DFT results

Fe7Ni5 in P4/mmm, no. 123 by derived from the RPA on the volume (on r2SCAN's orbitals) => density by the RPA 8.12 g/cm³